LuAsSe in P4/nmm | rev-vdW-DF2 | total magnetic moment per atom: 0.00 μ_B/atom
RuZn3 in P63/mmc | anisotropic Eliashberg theory in r2SCAN | anisotropic Eliashberg T_c (r2SCAN): 0.8 K